Calculated properties

| Formula | Space group | Functional | Computed direct–fundamental quasiparticle gap difference (G₀W₀, electron–hole interaction neglected) [eV] |
|---|---|---|---|
| Cr1 O3 | Ama2, orthorhombic | G₀W₀@r²SCAN | 0.08 |
| Ba2 O6 Sn1 Zr1 | P4/mmm, tetragonal | G₀W₀@r²SCAN | 0.39 |
| S3 Se1 Sn1 Sr2 | Ama2, orthorhombic | G₀W₀@r²SCAN | 0.02 |
| Al1 Ga1 La2 O6 | R-3, rhombohedral | G₀W₀@r²SCAN | 0.09 |
| Ca1 Ge1 O8 P2 | C2/c, monoclinic | G₀W₀@r²SCAN | 0.23 |
| Cs2 Mg1 Se4 Si1 | I-42m, tetragonal | G₀W₀@r²SCAN | 0.00 |
| Cl3 Cs1 Sn1 | R3m, rhombohedral | G₀W₀@r²SCAN | 0.00 |
| Cs2NaScH6 | Fm-3m | G₀W₀@r²SCAN | 0.00 |
| BaSr3O4 | Pm-3m | G₀W₀@r²SCAN | 0.00 |
| Cl11 Cs1 Hg5 | C2/m, monoclinic | G₀W₀@r²SCAN | 0.26 |
| Al1 Cs2 Ga1 H4 | Pmma, orthorhombic | G₀W₀@r²SCAN | 0.00 |
| Na6P4O10·4H2O | P-1 | G₀W₀@r²SCAN | 0.00 |